Calculated properties

tetragonal HfVGe (I4/mmm, no. 139)
functional: PBE
cell volume: 199.8 Å³
number of formula units Z: 4

NbSi4C3Ge2 (P3m1)
functional: GFN1-xTB (tight binding)
volume of the unit cell: 145.6 Å³
number of formula units Z: 1

trigonal Ga6P3As2Sb (P3m1, no. 156)
functional: r2SCAN
volume of the unit cell (12 atoms): 269.0 Å³

trigonal Fe5Mn (P-3m1, no. 164)
functional: PBE
volume of the unit cell (6 atoms): 63.67 Å³
volume per atom: 10.61 Å³

trigonal Sr3Nb2TiO9 (P-3m1, no. 164)
functional: GAM
unit cell volume: 197.6 Å³
number of atoms in the cell: 15
volume per atom: 13.18 Å³

tetragonal YPt9Sn2 (P4/mmm, no. 123)
functional: r2SCAN
unit-cell volume: 199.2 Å³
number of formula units Z: 1
volume per atom: 16.60 Å³

cubic CaIrP (P2_13, no. 198)
functional: r2SCAN
volume of the conventional unit cell (Z = 4): 236.4 Å³

cubic CuFe2Se4 (Fd-3m, no. 227)
functional: r2SCAN
cell volume V (56 atoms): 1096 Å³

hexagonal BaPd2Au3 (P6/mmm, no. 191)
functional: r2SCAN
unit cell volume: 125.0 Å³
number of atoms in the cell: 6

Li3AgBr2 (I4/mmm)
functional: PBEsol
cell volume V (12 atoms): 237.9 Å³

Ag2PtBr6 (I4/m)
functional: r²SCAN+rVV10
volume of the conventional unit cell: 481.3 Å³
number of atoms in the cell: 18

MoTaC2 (P-3m1)
functional: PET-OMat-S (machine-learned potential)
unit cell volume (Z = 1): 44.49 Å³